DFT results

monoclinic LaScW2N6 (C2/c) was studied in HSE, where its volume of the conventional unit cell equals 574.4 Å³, its number of formula units Z equals 4 and its volume per atom equals 14.36 Å³. Within GGA-PBEsol, rhombohedral MgIn7Nb8F48 (R-3) is found to have a volume of the conventional unit cell (hexagonal axes, Z = 3) of 3999 Å³.